Computed values

SrPd2Pt2Ag in Imm2; SevenNet-0 (machine-learned potential); unit cell volume 228.1 Å³; number of formula units Z 2
CsYSTe in R3m, #160; DFT (r2SCAN); unit cell volume (hexagonal axes, 12 atoms) 408.6 Å³
Fe₉Se₄S₄ in I4/mmm, #139; DFT (PBEsol) (remark: doubtful); unit cell volume (Z = 2) 490.5 Å³
Hf2CoNiSi4 in Pm; DFT (PBEsol); unit cell volume (Z = 1) 109.1 Å³; volume per atom 13.63 Å³
Li₂SbNbO₆ in R3̄, #148; DFT (PBE); unit cell volume (hexagonal axes) 324.2 Å³; number of atoms in the cell 30; volume per atom 10.81 Å³
Co₄GeSi₃ in R3, #146; DFT (LDA); unit cell volume (hexagonal axes) 256.5 Å³; number of atoms in the cell 24
AgIn₅Se₈ in F4̄3m, #216; r2SCAN+rVV10; unit cell volume (56 atoms) 1465 Å³
Si3N4 in P-3m1; DFT (r2SCAN); unit cell volume 68.04 Å³; number of atoms in the cell 7
Mg₈Sc₁₅AlO₃₂ in R3̄m, #166; r2SCAN0; unit cell volume (hexagonal axes, 168 atoms) 1954 Å³
NaIn₂CrF₆ in Fm3̄m, #225; r2SCAN+U; unit cell volume 595.2 Å³; number of formula units Z 4
Au₂Ge in P6₃/mmc, #194; DFT (PBEsol); unit cell volume (6 atoms) 105.5 Å³; volume per atom 17.58 Å³
CaMg₂Se₃ in I4/mmm, #139; r2SCAN+rVV10; unit cell volume (Z = 2) 267.2 Å³
La₁₆Bi₁₅ScO₄₈ in R3, #146; B3LYP; unit cell volume (hexagonal axes, 240 atoms) 4382 Å³
K4IrCuSn9 in I4mm; r2SCAN+rVV10; unit cell volume (30 atoms) 1017 Å³
Ag2AlGaS2Te2 in P1; rev-vdW-DF2; unit cell volume (8 atoms) 210.0 Å³
YIrRh₂C in P4/mmm, #123; MS1; unit cell volume 71.93 Å³; number of formula units Z 1